formula, symmetry, method, result
TlHIF7, P-1, r2SCAN, I 5p electron count per atom (filled states) 1.8; DOS-weighted average of E − E_VBM over occupied I 5p states -6.42 eV; F 2p electron count per atom (filled states) 5.5; DOS-weighted average of E − E_VBM over occupied F 2p states -3.17 eV
In2S5Sn, P1, HSE06, calculated smallest valence-to-conduction band gap at the same k-point 2.498 eV